Simulation summary

We ran DFT-r2SCAN on Al3Co2Ti in P4/mmm and found that its log moment slope with log volume is 4.25 and its hydrostatic bulk modulus is 146 GPa.
When CaCr6Ge6 in Amm2 is calculated with DFT-r2SCAN, the log moment slope with log volume is 1.26 and the hydrostatic bulk modulus is 81.7 GPa.
When MnFe3Co4 in Im-3m is calculated with DFT-r2SCAN, the log moment slope with log volume is 0.31 and the hydrostatic bulk modulus is 201 GPa.
We ran r2SCAN+rVV10 on Cr3GaTe6 in P3m1 and found that its log moment slope with log volume is 0.58 and its hydrostatic bulk modulus is 46.0 GPa.
When InScY in P63/mmc is calculated with DFT-r2SCAN, the log moment slope with log volume is 0.19 and the hydrostatic bulk modulus is 61.4 GPa.
When Ca2Ni9Sr in R-3m is calculated with DFT-r2SCAN, the log moment slope with log volume is 1.61 and the hydrostatic bulk modulus is 110 GPa.
When BBr3C2Gd4 in P21/m is calculated with DFT-r2SCAN, the log moment slope with log volume is 0.04 and the hydrostatic bulk modulus is 58.4 GPa.
When Pd2Ti3Zn in P4mm is calculated with DFT-r2SCAN, the log moment slope with log volume is 1.66 and the hydrostatic bulk modulus is 145 GPa.
When Ni2Pt7 in P-31m is calculated with DFT-r2SCAN, the log moment slope with log volume is 0.92 and the hydrostatic bulk modulus is 246 GPa.
We ran DFT-r2SCAN on CuSi3Y3 in C2/m and found that its log moment slope with log volume is 0.04 and its hydrostatic bulk modulus is 95.8 GPa.
We ran DFT-r2SCAN on Ti5Zn2 in C2/m and found that its log moment slope with log volume is 5.17.
When MnPt3Sc2Si4 in P-4m2 is calculated with DFT-r2SCAN, the log moment slope with log volume is 1.01 and the hydrostatic bulk modulus is 152 GPa.